Computed values

We ran r²SCAN on Cd₂GeN₄Si (I4̄, tetragonal) and found that its electron Fröhlich coupling constant α is 0.59, its large electron polaron binding energy is 43.1 meV, its electron large-polaron effective mass is 0.255 m_e, its Fröhlich polaron coupling constant αh of valence-band holes is 1.34, its large hole polaron binding energy is 98.8 meV and its hole large-polaron effective mass is 1.489 m_e.
We ran r2SCAN+rVV10 on potassium sulfhydrate (P2₁/m, monoclinic) and found that its electron Fröhlich coupling constant α is 2.78, its large electron polaron binding energy is 72.2 meV, its electron large-polaron effective mass is 0.751 m_e, its Fröhlich polaron coupling constant αh of valence-band holes is 5.19, its large hole polaron binding energy is 140.9 meV and its hole large-polaron effective mass is 9.018 m_e.